Computed values

Formula & Symmetry & System & Functional & Result \\
\hline
wollastonite-type CaGeO$_3$ & - & Ge-site Sb, on the 2i (0.23, 0.11, 0.32) site & r2SCAN with HSE06 band edges & ZPL position for hole capture by a center of charge 0 3.05 eV; reorganization energy for hole capture by the q = 0 defect 1.71 eV; average phonon energy for hole capture in charge state 0 47 meV; lower bound on the Huang–Rhys factor S for hole capture in charge state 0 36.1; PL band maximum ħω_max for radiative capture of a VBM hole in charge state 0 1.34 eV \\
C12H36AgBiI12N4 & P-1 & - & r2SCAN+rVV10 & bulk modulus B$_0$ 14 GPa \\